Simulation summary

Crystal & Method & Remark & Result \\
\hline
Nb(110) (Im-3m) on top of La$_{2}$Pd$_{2}$O$_{5}$(100) (P4$_{2}$/m) & r2SCAN+rVV10 & this method failed a lab check: work of separation & work of separation 3.90 J/m² \\
Pt(001) in contact with Hf-terminated SrHfO$_{3}$(010) & r2SCAN+rVV10 & this method failed a lab check: a work of adhesion's change between two substrates & work of separation 1.66 J/m²; work of adhesion (at most twice the metal's surface energy) 1.66 J/m²; contact angle 110 degrees \\
La(0001) (P6$_{3}$/mmc) on top of Pr(0001) (P6$_{3}$/mmc) & r2SCAN+rVV10 & - & work of separation 1.72 J/m²; shortest distance across 3.60 Å; contact potential 0.0115 eV \\
ScAlN$_{2}$(110) (Pmc2$_{1}$) [wurtzite (10-10)] on top of MgAl$_{2}$Se$_{4}$(0001) (R-3m), lattice match 2 & r2SCAN+rVV10 & - & work of separation 0.415 J/m²; shortest distance across 3.09 Å; interface dipole -0.0201 eV \\
P63/mmc Co(0001) on Cmcm YGe(010), fit 2 & r2SCAN+rVV10 & - & work of separation 3.14 J/m²; shortest distance across 2.37 Å; contact potential 0.746 eV \\
MnO$_{2}$(100) (P4$_{2}$/mnm) on top of MgAl$_{2}$C$_{2}$(0001) (P-3m1) & r2SCAN+rVV10 & - & work of separation 2.53 J/m²; shortest distance across 1.77 Å \\
TlBiS$_{2}$(10-14) (R-3m) on top of InP(110) (F-43m), lattice match 3 & r2SCAN+rVV10 & - & work of separation 0.749 J/m²; shortest distance across 2.57 Å; interface dipole -0.690 eV \\
Gd$_{2}$O$_{3}$(110) (Ia-3) on top of GdGaO$_{3}$(100) (Pnma) & r2SCAN+rVV10 & - & work of separation 1.76 J/m²; shortest distance across 2.23 Å; interface dipole -1.29 eV \\
GaP(100) (F-43m) on top of CaSnO$_{3}$(10-14) (R-3), lattice match 2 & r2SCAN+rVV10 & - & work of separation 0.969 J/m²; shortest distance across 1.86 Å; interface dipole 0.735 eV \\
P42/mnm GeO2(100) on Pnnm InS(010) & r2SCAN+rVV10 & - & work of separation 1.10 J/m²; shortest distance across 2.12 Å; interface dipole 0.51 eV \\
ZrB$_{2}$(10-11) (P6/mmm) on top of As$_{2}$Te$_{3}$(001) (C2/m) & r2SCAN+rVV10 & this method failed a lab check: work of separation & work of separation 1.92 J/m² \\
YbHg(100) (Pm-3m) on top of LaS(100) (Fm-3m) & r2SCAN+rVV10 & - & work of separation 1.19 J/m²; shortest distance across 3.10 Å; contact potential 2.00 eV \\
Im-3m Cr(110) on F-43m NbFeSb(110) & r2SCAN+rVV10 & this method failed a lab check: work of separation & work of separation 4.48 J/m² \\
Pnma MoO3(100) on P-3m1 SrMg2N2(0001) & r2SCAN+rVV10 & - & work of separation 1.24 J/m²; shortest distance across 2.00 Å; interface dipole 3.55 eV \\
Fm-3m LiH(100) on P312 SrGeTeO6(11-20) & r2SCAN+rVV10 & - & work of separation 1.23 J/m²; shortest distance across 1.71 Å; interface dipole -0.31 eV \\
Au$_{2}$O$_{3}$(010) (Fdd2) on top of FeSe$_{2}$(001) (Pnnm) & r2SCAN+rVV10 & - & work of separation 1.93 J/m²; shortest distance across 1.77 Å; interface dipole 1.45 eV \\